Within DFT-r2SCAN, SrPtCuGe2 (I-4m2) is found to have a colour CIELAB (L*) of 67, a colour CIELAB (a*) of 14, a colour CIELAB (b*) of -3 and a colour CIELAB (C*) of 14. Zr3NiBi (P21/m) was studied in DFT-r2SCAN, where its colour CIELAB (L*) equals 74, its colour CIELAB (a*) equals 0.00, its colour CIELAB (b*) equals 2 and its colour CIELAB (C*) equals 2. Pd8Ge2Bi (C2/m) was studied in DFT-r2SCAN, where its colour CIELAB (L*) equals 79, its colour CIELAB (a*) equals 0.00, its colour CIELAB (b*) equals 4 and its colour CIELAB (C*) equals 4. Within DFT-r2SCAN, La3MgN3 (P4/mmm) is found to have a colour CIELAB (L*) of 56, a colour CIELAB (a*) of 1, a colour CIELAB (b*) of 7 and a colour CIELAB (C*) of 7.